Simulation summary

Calculations on In3NSb2 (P3m1) with PET-OMat-S (machine-learned potential) yield a volume of the conventional unit cell of 349.5 Å³ and a number of atoms in the cell of 12.
With r2SCAN, we obtain for CaY5As4 (calcium yttrium arsenide) (P-3m1) a volume of the conventional unit cell of 283.3 Å³ and a number of atoms in the cell of 10.